## FeCo4Ir [P4/mmm]
r²SCAN results
volume of the conventional unit cell (6 atoms): 70.98 Å³

## MgHg₂ZnSe₄ [#42]
MACE-MPA-0 (machine-learned potential) results
volume of the conventional unit cell (32 atoms): 898.2 Å³

## YFe2Co2 [I4/mmm]
PBE results
volume of the conventional unit cell: 151.0 Å³
number of formula units Z: 2

## CuAg₃ [#187]
rSCAN results
volume of the conventional unit cell: 64.09 Å³
number of formula units Z: 1
volume per atom: 16.02 Å³